Simulation summary

Calculations on triclinic C28H22N2Nd2O18 (space group #2) with r²SCAN+rVV10 yield an elastic constant (C11) of 54.1 GPa, an elastic constant (C12) of 25.9 GPa, an elastic constant (C13) of 22.9 GPa, an elastic constant (C22) of 41.7 GPa, an elastic constant (C23) of 21.2 GPa and an elastic constant (C33) of 70.6 GPa.